DFT results

## Al$_{2}$PtEu (Cmcm, no. 63)
DFT-HSE06 results
unit cell volume: 345.9 Å³
number of formula units Z: 4

## Al$_{3}$B$_{5}$Ge (Amm2, no. 38)
DFT-PBE results
unit cell volume: 189.4 Å³
number of atoms in the cell: 18

## Sb$_{3}$S$_{4}$ (Pnma, no. 62)
r2SCAN+rVV10 results
unit cell volume: 1478 Å³
number of atoms in the cell: 56

## Pd2Cd3 (P-3m1)
optB88-vdW results
conventional cell volume (Z = 1): 101.1 Å³